Computed values

Compound & Symmetry & Method & Remark & Result \\
\hline
non-crystalline B12Ni50W38 & - & r²SCAN & a learned potential made the glass & electronic density of states at the Fermi energy 0.73 per eV per atom; γ_band 2.0 ×10⁻⁴ k_B/K per atom \\
non-crystalline Ta76Ti24 & - & r²SCAN & a learned potential made the glass; some cells are partly ordered & electronic density of states at the Fermi energy 0.95 per eV per atom; γ_band 2.6 ×10⁻⁴ k_B/K per atom \\
non-crystalline W0.6Ir0.4 & - & r²SCAN & a learned potential made the glass & electronic density of states at the Fermi energy 0.67 per eV per atom; γ_band 1.9 ×10⁻⁴ k_B/K per atom \\
cubic Cu3Co4ZrO12 & Im-3 & r2SCAN+U & - & DOS at E_F 0.36 per eV per atom; unrenormalized Sommerfeld coefficient γ_0 17.2 mJ/(mol K²); density 6.66 g cm⁻³ \\
glassy B37N5Ta5W53 & - & r²SCAN & a learned potential made the glass & electronic density of states at the Fermi energy 0.39 per eV per atom; γ_band 1.09 ×10⁻⁴ k_B/K per atom \\
non-crystalline Ti38Zr62 & - & r²SCAN & a learned potential made the glass; some cells are partly ordered & electronic density of states at the Fermi energy 1.2 per eV per atom; γ_band 3.5 ×10⁻⁴ k_B/K per atom \\
amorphous Ti30Cu20Ni20Nb15Zr15 & - & r²SCAN & a learned potential made the glass & electronic density of states at the Fermi energy 0.93 per eV per atom; γ_band 2.6 ×10⁻⁴ k_B/K per atom \\
non-crystalline B21Mg40Ti21Zr18 & - & r²SCAN & a learned potential made the glass; the alloy has partly unmixed & electronic density of states at the Fermi energy 0.67 per eV per atom; γ_band 1.9 ×10⁻⁴ k_B/K per atom \\
tetragonal Tb5Tl3 & I4/mcm & r²SCAN & - & DOS at E_F 0.50 per eV per atom; unrenormalized Sommerfeld coefficient γ_0 9.44 mJ/(mol K²); density 10.24 g cm⁻³; total magnetization excluding 4f moments 1.11 μB per formula unit; heat of formation with spin-orbit effects included -0.499 eV per atom \\
amorphous Ti63W23B14 & - & r²SCAN & a learned potential made the glass; some cells are partly ordered & electronic density of states at the Fermi energy 0.91 per eV per atom; γ_band 2.5 ×10⁻⁴ k_B/K per atom \\
non-crystalline Mo31Si19W50 & - & r²SCAN & a learned potential made the glass & electronic density of states at the Fermi energy 0.62 per eV per atom; γ_band 1.8 ×10⁻⁴ k_B/K per atom \\
amorphous W72Y15N13 & - & r²SCAN & a learned potential made the glass; the alloy has partly unmixed & electronic density of states at the Fermi energy 0.61 per eV per atom; γ_band 1.7 ×10⁻⁴ k_B/K per atom \\